Simulation summary

## NbVPd4 (Pmmm)
r²SCAN results
modulus of elasticity in shear: 76.8 GPa
Young's modulus (Y): 203 GPa
Poisson's ratio: 0.32
mass per unit volume: 10.5 g/cm^3
bulk modulus B: 191 GPa
A^U: 1.1

## LaBi2O4Se (P4/mmm, tetragonal)
r²SCAN results
modulus of elasticity in shear: 27.2 GPa
Young's modulus (Y): 70.8 GPa
Poisson's ratio: 0.30
mass per unit volume: 7.90 g/cm^3
bulk modulus B: 52.5 GPa
A^U: 3.4

## Zn2AsI (I-42d)
r²SCAN+rVV10 results
modulus of elasticity in shear: 19 GPa
Young's modulus (Y): 50 GPa

## 1T-hafnium diselenide (P-3m1, trigonal)
r²SCAN+D4 results
modulus of elasticity in shear: 22 GPa
Young's modulus (Y): 53 GPa

## SrMg2Al (Cmcm, orthorhombic)
r²SCAN results
modulus of elasticity in shear: 23.6 GPa
Young's modulus (Y): 57.2 GPa
Poisson's ratio: 0.21
mass per unit volume: 2.46 g/cm^3
bulk modulus B: 32.0 GPa
A^U: 0.83

## Zr10IrSb5 (I422, tetragonal)
r²SCAN results
modulus of elasticity in shear: 56.6 GPa
Young's modulus (Y): 148 GPa
Poisson's ratio: 0.30
mass per unit volume: 8.17 g/cm^3
bulk modulus B: 123 GPa
A^U: 0.53

## Sm2SCl4 (C2/c, monoclinic)
r²SCAN results
modulus of elasticity in shear: 23.3 GPa
Young's modulus (Y): 61.0 GPa
Poisson's ratio: 0.31
mass per unit volume: 4.61 g/cm^3
bulk modulus B: 52.5 GPa
A^U: 0.66

## W2Rh3Pt3 (Pm, monoclinic)
r²SCAN results
modulus of elasticity in shear: 111 GPa
Young's modulus (Y): 296 GPa
Poisson's ratio: 0.34
mass per unit volume: 17.9 g/cm^3
bulk modulus B: 306 GPa
A^U: 0.40

## RhAsSe (P213, cubic)
r²SCAN results
modulus of elasticity in shear: 92.3 GPa
Young's modulus (Y): 228 GPa
Poisson's ratio: 0.23
mass per unit volume: 8.02 g/cm^3
bulk modulus B: 143 GPa
A^U: 0.26
observed: RhAsSe (pyrite type, Pa-3): density 8.16 g/cm³ (298 K, X-ray density)

## Mg3NiAl3Si2 (P-62m, hexagonal)
r²SCAN results
modulus of elasticity in shear: 53.8 GPa
Young's modulus (Y): 134 GPa
Poisson's ratio: 0.25
mass per unit volume: 3.02 g/cm^3
bulk modulus B: 87.9 GPa
A^U: 0.08

## MgZn3(CO3)4 (R-3, rhombohedral)
r²SCAN results
modulus of elasticity in shear: 61.2 GPa
Young's modulus (Y): 159 GPa
Poisson's ratio: 0.30
mass per unit volume: 4.10 g/cm^3
bulk modulus B: 126 GPa
A^U: 0.57

## LaCuZnSi2 (I-4m2, tetragonal)
r²SCAN results
modulus of elasticity in shear: 62.8 GPa
Young's modulus (Y): 156 GPa
Poisson's ratio: 0.24
mass per unit volume: 6.08 g/cm^3
bulk modulus B: 101 GPa
A^U: 0.11

## La8RhIr5 (I-4, tetragonal)
r²SCAN results
modulus of elasticity in shear: 18.9 GPa
Young's modulus (Y): 52.1 GPa
Poisson's ratio: 0.38
mass per unit volume: 9.94 g/cm^3
bulk modulus B: 70.2 GPa
A^U: 0.71

## CsYCdBr6 (P312, trigonal)
r²SCAN+rVV10 results
modulus of elasticity in shear: 4.7 GPa
Young's modulus (Y): 12.7 GPa
Poisson's ratio: 0.35
mass per unit volume: 3.80 g/cm^3
bulk modulus B: 12.3 GPa
A^U: 3.2

## Sc2MnSi2 (P4/mbm)
r²SCAN results
modulus of elasticity in shear: 81.1 GPa
Young's modulus (Y): 190 GPa
Poisson's ratio: 0.17
mass per unit volume: 3.89 g/cm^3
bulk modulus B: 96.3 GPa
A^U: 0.38

## RbK3Na2Al2H12 (P-4m2, tetragonal)
r²SCAN results
modulus of elasticity in shear: 24 GPa
Young's modulus (Y): 57 GPa

## Ba2La2Ge4O13 (C2/c, monoclinic)
r²SCAN results
modulus of elasticity in shear: 35.7 GPa
Young's modulus (Y): 92.0 GPa
Poisson's ratio: 0.29
mass per unit volume: 5.44 g/cm^3
bulk modulus B: 71.4 GPa
A^U: 0.39

## L21 Co2NbGa
r²SCAN results
modulus of elasticity in shear: 99.4 GPa
Young's modulus (Y): 257 GPa
Poisson's ratio: 0.29
mass per unit volume: 8.96 g/cm^3
bulk modulus B: 206 GPa
A^U: 0.62

## CaLa2Sn9 (P4/mmm)
r²SCAN results
modulus of elasticity in shear: 26.1 GPa
Young's modulus (Y): 67.9 GPa
Poisson's ratio: 0.30
mass per unit volume: 7.03 g/cm^3
bulk modulus B: 56.0 GPa
A^U: 0.40

## ScZn2Si2 (C2/m, monoclinic)
r²SCAN results
modulus of elasticity in shear: 48.5 GPa
Young's modulus (Y): 123 GPa
Poisson's ratio: 0.27
mass per unit volume: 4.58 g/cm^3
bulk modulus B: 81.4 GPa
A^U: 1.2

## ScTi2Al5 (I4/mmm, tetragonal)
r²SCAN results
modulus of elasticity in shear: 80.9 GPa
Young's modulus (Y): 193 GPa
Poisson's ratio: 0.19
mass per unit volume: 3.44 g/cm^3
bulk modulus B: 104 GPa
A^U: 0.14

## WFeRu2 (P4/mmm, tetragonal)
r²SCAN results
modulus of elasticity in shear: 103 GPa
Young's modulus (Y): 274 GPa
Poisson's ratio: 0.33
mass per unit volume: 13.4 g/cm^3
bulk modulus B: 259 GPa
A^U: 3.9

## cubic CsHgCl3 (Pm-3m, cubic)
r²SCAN+rVV10 results
modulus of elasticity in shear: 14.1 GPa
Young's modulus (Y): 37.5 GPa
Poisson's ratio: 0.33
mass per unit volume: 4.96 g/cm^3
bulk modulus B: 37.3 GPa
A^U: 0.22

## Y4GaCSb (Cmcm, orthorhombic)
r²SCAN results
modulus of elasticity in shear: 46.9 GPa
Young's modulus (Y): 116 GPa
Poisson's ratio: 0.24
mass per unit volume: 5.28 g/cm^3
bulk modulus B: 73.0 GPa
A^U: 0.57

## MgAg6Ga (P4/mmm)
r²SCAN results
modulus of elasticity in shear: 26.4 GPa
Young's modulus (Y): 72.4 GPa
Poisson's ratio: 0.37
mass per unit volume: 8.96 g/cm^3
bulk modulus B: 93.9 GPa
A^U: 2.9

## Ca4CrV3O12 (P-1, triclinic)
r²SCAN+U results
modulus of elasticity in shear: 107 GPa
Young's modulus (Y): 270 GPa

## Be5Ge2Si3N10 (Pna21, orthorhombic)
r²SCAN results
modulus of elasticity in shear: 174 GPa
Young's modulus (Y): 415 GPa

## η-carbide Ti3NiAl2C
r²SCAN results
modulus of elasticity in shear: 115 GPa
Young's modulus (Y): 282 GPa
Poisson's ratio: 0.22
mass per unit volume: 4.80 g/cm^3
bulk modulus B: 169 GPa
A^U: 0.03

## Nb2Co3Ru3 (Pmmm, orthorhombic)
r²SCAN results
modulus of elasticity in shear: 116 GPa
Young's modulus (Y): 295 GPa
Poisson's ratio: 0.27
mass per unit volume: 10.2 g/cm^3
bulk modulus B: 218 GPa
A^U: 0.77

## TlHf2Se4 (Cmcm, orthorhombic)
r²SCAN+rVV10 results
modulus of elasticity in shear: 20 GPa
Young's modulus (Y): 50 GPa

## Mg3Al (Pm-3m, cubic)
r²SCAN results
modulus of elasticity in shear: 27.7 GPa
Young's modulus (Y): 69.9 GPa
Poisson's ratio: 0.26
mass per unit volume: 2.01 g/cm^3
bulk modulus B: 48.4 GPa
A^U: 0.14

## ZnAl2GeN4 (I-42m, tetragonal)
r²SCAN results
modulus of elasticity in shear: 117 GPa
Young's modulus (Y): 294 GPa
Poisson's ratio: 0.26
mass per unit volume: 4.74 g/cm^3
bulk modulus B: 200 GPa
A^U: 1.1